DFT results

crystal, symmetry, system, theory, remark, result
Ge2Hg3K2Se8, No. 41, -, r2SCAN+rVV10, -, electron effective mass 0.31 m_e
STi, No. 194, "bromine on the sulfur site, 1 out of 18", PET-OMAD-S (machine-learned potential), -, substitution energy E_sub 2.2 eV
AgAuZr2, No. 99, -, DFT (r2SCAN), -, g(EF) 0.52 per eV per atom
Au2RhSc, No. 139, -, DFT (r2SCAN), -, L* (CIELAB colour) 78; CIE a* -2; CIE 1976 b* coordinate 1; C* value in CIELAB color space 2
As7NSi4, No. 146, -, DFT (PBEsol), without LO-TO splitting, top zone-centre optical mode 491 cm^-1
O3SnZn, No. 155, -, DFT (PBEsol), -, hole effective mass mh* harmonically averaged over directions 1.606 m_e; isotropic shear modulus μ (Hill approximation) 56.13 GPa; polycrystalline Young's modulus (Hill) 151.8 GPa; elastic tensor component C11 273.4 GPa; elastic tensor component C12 153.8 GPa
CrMnW, No. 74, -, DFT (r2SCAN), -, electron occupation of the 5d subshell per tungsten atom 5.0; occupied W 5d band center relative to the Fermi level -2.75 eV; electron occupation of the 3d subshell per chromium atom 5.2; occupied Cr 3d band center relative to the Fermi level -2.38 eV; electron occupation of the 3d subshell per manganese atom 5.8; occupied Mn 3d band center relative to the Fermi level -2.53 eV
anti-ThCr2Si2-type BiLa2O2, -, -, vdW-DF3-opt1, -, mean density of states in a window of roughly ±0.4 eV centred on EF 0.176 states/eV per atom
FNbO, No. 186, -, a fit to the RPA's screening (on r2SCAN's bands), -, screening wavenumber 1.38 Å⁻¹
Te3YZr, No. 12, -, r2SCAN+rVV10, -, occupied Te 5p band center relative to the Fermi level -3.41 eV
FeIrMgNb, No. 216, -, DFT (r2SCAN), -, computed energy gap 0.0 eV
Heusler Co2FeGe, -, -, PET-OMat-S (machine-learned potential), -, polycrystalline P-wave velocity 5.388 km s⁻¹; transverse acoustic velocity vT in polycrystalline form 2.694 km s⁻¹; ΘD (elastic) 395.3 K
beta-N4Si3, -, hydrogen–carbon defect pair (H_i–C_N), PBE0, -, E(+2/0) - E_VBM 0.45 eV; E(0/-2) - E_VBM 4.99 eV
Cl3Cu, No. 12, uniaxial strain ε = -3.6% along [001], HSE06+D3(BJ), -, total magnetic moment per atom 0.0 μB/atom
Be2CdSe3, No. 43, holes in the valence band, HSE06+SOC, -, (PF/τ)_max (300 K) 6.4 ×10¹⁰ W/(m K² s); (PF/τ)_max (600 K) 17 ×10¹⁰ W/(m K² s); (PF/τ)_max (900 K) 26 ×10¹⁰ W/(m K² s)
CeLi8O6, No. 148, electrons as charge carriers, HSE06+SOC, "The electrons are so heavy that they may hop rather than move in bands, which the calculation assumes", (PF/τ)_max (300 K) 0.19 ×10¹⁰ W/(m K² s); (PF/τ)_max (600 K) 0.17 ×10¹⁰ W/(m K² s); (PF/τ)_max (900 K) 0.21 ×10¹⁰ W/(m K² s)
B27-BTi, -, "neutral titanium vacancy, at the Ti-rich extreme", DFT (r2SCAN), -, E_f (unrelaxed) 5.33 eV; change in total magnetization 0.0 μ_B
HgMgSe2, No. 8, -, HSE06+SOC, -, undoped Seebeck coefficient along the best-conducting direction at 900 K -463 μV/K; intrinsic thermopower along the second most conductive direction at 900 K -692 μV/K; undoped Seebeck coefficient along the third-best conducting direction at 900 K -678 μV/K
InO8Rh3Sr2, No. 160, -, DFT (PBEsol), -, bulk modulus B0 126 GPa
SeZn, -, "sulfur interstitial migration, neutral charge state", CCSD(T) embedded in RPA+, The program warned of embedding_orbital_count_uncertain; this method missed its lab check, migration energy barrier for 3D percolation 0.34 eV
rhombohedral LiRhO2(0001)/tetragonal CuInS2(101) interface, -, -, r2SCAN+rVV10 with HSE06 band edges, -, VBO (LiRhO2 relative to CuInS2) -0.222 eV; CBO (LiRhO2 relative to CuInS2) 1.97 eV
C6H7BrO3, No. 19, self-trapped electron polaron, r2SCAN+rVV10, -, self-trapping energy 1.03 eV; level position below the CBM 2.83 eV; lattice distortion energy 1.80 eV; migration barrier 0.85 eV
O8Te3Ti, No. 206, -, hybrid DFT (HSE06), -, computed minimum vertical gap between the valence and conduction bands 4.13 eV; computed band gap with SOC 4.06 eV; computed SOC-corrected minimum direct gap 4.06 eV
Mg2Rh3Ti, No. 123, -, DFT (r2SCAN), -, plasma energy 4.40 eV; square root of the mean-square Fermi velocity 5.87 ×10⁵ m/s; ρ·λ 15.8 ×10⁻¹⁶ Ω m²; minimum plasma frequency 4.35 eV; highest plasma frequency ωp in any direction 4.43 eV; ρλ product along the best axis 15.5 ×10⁻¹⁶ Ω m²
AgBaMgPd, No. 160, -, DFT (r2SCAN), -, PDOS(EF) of barium 5d orbitals per eV per atom of Ba 0.51; PDOS(EF) of palladium 4d orbitals per eV per atom of Pd 0.11; PDOS(EF) of silver 4d orbitals per eV per atom of Ag 0.025
O6Pt2Sr, No. 162, for T = 300 K, DFT (r2SCAN), "metallic, and in good metals electrons carry most of the heat; the lattice part leaves out scattering by electrons, so may be too high", lattice thermal conductivity κL of an individual 100 nm crystallite along the a axis 6.7 W/(m K); κL ∥ b (within one 100 nm grain) 6.7 W/(m K); c-axis lattice thermal conductivity of a single 100 nm grain 2.2 W/(m K)
Pt2SnTi, No. 63, -, DFT (r2SCAN), -, unscreened free-carrier plasma energy ħω_p 3.84 eV; smallest principal value of unscreened ħω_p 3.14 eV; lowest-energy plasmon 12.52 eV; solar energy absorption of an opaque layer 44 %; VLT (10 nm film) 20 %; energy width ΔE of the hyperbolic window 0.00 eV
Hf3MgN8Zr4, No. 166, -, DFT (r2SCAN), -, VLT (10 nm film) 72 %; energy width ΔE of the hyperbolic window 0.00 eV; mean imaginary part of the interband dielectric function from 800 to 2500 nm 21
Ag3Mg4Pt, No. 123, -, DFT (r2SCAN), -, ratio of absorption cross-section to particle volume for a small sphere suspended in water at wavelengths of 400 to 700 nm 18 μm²/μm³; ratio of absorption cross-section to particle volume for a small sphere suspended in water at wavelengths of 700 to 1350 nm 2.3 μm²/μm³
Ge8S3Tl4, No. 164, -, r2SCAN+rVV10, -, total magnetic moment per atom 0.0 μB/atom
Ga4TiO8, C2/m, holes, HSE06+SOC, "The holes are so heavy that they may hop rather than move in bands, which the calculation assumes", S at carrier concentration 1e+18 cm⁻³ and T = 600 K 818 μV/K; S at carrier concentration 1e+19 cm⁻³ and T = 600 K 620 μV/K; S at carrier concentration 1e+20 cm⁻³ and T = 600 K 422 μV/K; S at carrier concentration 1e+21 cm⁻³ and T = 600 K 235 μV/K
B2 AlRh, No. 221, -, LAK, -, volume per atom 14 Å3/atom